First-principles data

CdAl3PbAs5 (space group P1, #1) was studied in r2SCAN+rVV10, where its unit-cell volume (Z = 1) equals 250.9 Å³.
Within DFT (LDA), Ba2ZrS2Te2 (space group I4/mmm) is found to have a unit cell volume (14 atoms) of 414.1 Å³ and a volume per atom of 29.58 Å³.
ilmenite-type ZnSnO3 (space group R-3, #148) was studied in rigid-ion Morse (force field), where its volume of the conventional unit cell (hexagonal axes, 30 atoms) equals 336.6 Å³ and its volume per atom equals 11.22 Å³.
Within PET-OMat-S (machine-learned potential), CoSb3 skutterudite is found to have a unit cell volume of 757.0 Å³ and a number of atoms in the cell of 32.
Li8Bi2O7 (space group Cm, #8) was studied in DFT-PBEsol, where its unit cell volume (34 atoms) equals 405.3 Å³.
Within PET-OMAD-S (machine-learned potential), Al7P3AsSb3 (space group Imm2, #44) is found to have a cell volume (Z = 2) of 534.4 Å³.
Within PET-OMat-S (machine-learned potential), Fe2Co5Ni2Pd3 (space group C2/m, #12) is found to have a cell volume of 294.5 Å³ and a number of atoms in the cell of 24.
Pd6Si2P (space group P-6) was studied in BEEF-vdW, where its unit cell volume (9 atoms) equals 132.8 Å³.